Q: What does r²SCAN+rVV10 give for the tin fluoride Sn2F [P-3m1, #164]?
A: The unit cell volume is 149.3 Å³ and the number of atoms in the cell is 6.

Task: estimate the r2SCAN meta-GGA result for RhHfO5B [Cc, #9].
Answer: unit cell volume 315.5 Å³, number of formula units Z 4 and volume per atom 9.860 Å³

Task: estimate the DFT (PBE) result for Cr4Lu2Si3P2 [Ibam, #72].
Answer: unit cell volume 620.0 Å³, number of formula units Z 4 and volume per atom 14.09 Å³

Task: estimate the HSE06 hybrid DFT result for the barium lanthanum oxide BaLa2O3 [P-3m1, #164].
Answer: unit cell volume 108.1 Å³ and number of atoms in the cell 6

Task: estimate the WC result for Sc2Zr3N4 [P-3m1].
Answer: unit cell volume (9 atoms) 116.3 Å³ and volume per atom 12.92 Å³

Q: What does r²SCAN+rVV10 give for the sodium fluoride NaF2 [C2/m, #12]?
A: The unit cell volume (Z = 4) is 150.6 Å³.

Q: What does rVV10 give for SbAs3O4F4 [P1, #1]?
A: The unit cell volume (12 atoms) is 201.9 Å³.

Q: What does r²SCAN+rVV10 give for tetratitanium heptoxide [C2/m, #12]?
A: The unit cell volume is 233.2 Å³, the number of formula units Z is 2 and the volume per atom is 10.60 Å³.

Task: estimate the r2SCAN meta-GGA result for ScInN2 [P4/nmm].
Answer: unit cell volume 96.72 Å³, number of formula units Z 2 and volume per atom 12.09 Å³

Q: What does r2SCAN meta-GGA give for the rubidium neodymium oxide RbNdO2 [R-3m, #166]?
A: The unit cell volume (hexagonal axes) is 226.6 Å³ and the number of formula units Z is 3.

Task: estimate the r2SCAN meta-GGA result for zircon-type scandium phosphate [I41/amd, #141].
Answer: unit cell volume (Z = 4) 251.6 Å³

Task: estimate the DFT (PBEsol) result for black orthorhombic cesium lead triiodide.
Answer: unit cell volume (20 atoms) 928.0 Å³ and volume per atom 46.40 Å³

Task: estimate the r2SCAN meta-GGA result for rubidium hexafluorotantalate [Fm-3m, #225].
Answer: unit cell volume (32 atoms) 841.3 Å³

Q: What does r2SCAN meta-GGA give for IGZO [R3m, #160]?
A: The unit cell volume (hexagonal axes, Z = 3) is 244.5 Å³ and the volume per atom is 11.64 Å³.

Task: estimate the r2SCAN meta-GGA result for the lithium nickel germanide Li2NiGe [F-43m, #216].
Answer: unit cell volume (16 atoms) 193.0 Å³ and volume per atom 12.06 Å³

Task: estimate the r2SCAN meta-GGA result for intermetallic UCo2Ga [P21/m, #11].
Answer: unit cell volume (Z = 2) 123.2 Å³ and volume per atom 15.40 Å³

Task: estimate the GFN1-xTB (tight binding) result for cobalt disilicide [I4/mmm, #139].
Answer: unit cell volume (Z = 2) 77.68 Å³ and volume per atom 12.95 Å³

Task: estimate the rVV10 result for TiSn3Te7S [Pm].
Answer: unit cell volume 382.9 Å³, number of formula units Z 1 and volume per atom 31.91 Å³

Task: estimate the r²SCAN+rVV10 result for tetraarsenic tetrasulfide [C2/c, #15].
Answer: unit cell volume (Z = 4) 801.9 Å³

Task: estimate the r2SCAN meta-GGA result for PdCu6Au [P-6m2].
Answer: unit cell volume 101.6 Å³ and number of formula units Z 1

Q: What does HSE06 hybrid DFT give for CaLuSi2 [Amm2]?
A: The unit cell volume (Z = 2) is 173.2 Å³.

Task: estimate the HSE06 hybrid DFT result for MgGa2SnN4 [I-42m].
Answer: unit cell volume (Z = 2) 200.5 Å³

Q: What does r2SCAN meta-GGA give for Cu2RuO5 [P2/m]?
A: The unit cell volume (16 atoms) is 161.4 Å³.

Q: What does r2SCAN meta-GGA give for the palladium zinc arsenide Pd30Zn4As [Amm2, #38]?
A: The unit cell volume is 1046 Å³ and the number of formula units Z is 2.

Q: What does r2SCAN meta-GGA give for the scandium gallium oxide ScGaO3 [C2/c, #15]?
A: The unit cell volume (40 atoms) is 470.0 Å³.

Q: What does HSE06 hybrid DFT give for Sn5C [P-6m2]?
A: The unit cell volume (Z = 2) is 339.5 Å³.

Q: What does r2SCAN meta-GGA give for the barium carbide BaC6 [P63/mmc, #194]?
A: The unit cell volume (14 atoms) is 171.1 Å³.

Task: estimate the r2SCAN meta-GGA result for the copper nickel vanadium oxide CuNiV2O7 [Cc, #9].
Answer: unit cell volume 578.5 Å³ and number of formula units Z 4

Q: What does PET-MAD-S 1.6 (machine-learned potential) give for intermetallic BaCuBi [P63/mmc, #194]?
A: The unit cell volume is 184.3 Å³ and the number of formula units Z is 2.

Task: estimate the DFT (PBE) result for Au2In [Amm2].
Answer: unit cell volume (Z = 4) 242.3 Å³ and volume per atom 20.19 Å³

Q: What does PET-OMat-S (machine-learned potential) give for TiTaN [Cmmm]?
A: The unit cell volume (12 atoms) is 156.0 Å³.

Q: What does r²SCAN+D4 give for (C4H6O2)(Cl2) [P-1]?
A: The unit cell volume is 159.2 Å³ and the number of formula units Z is 1.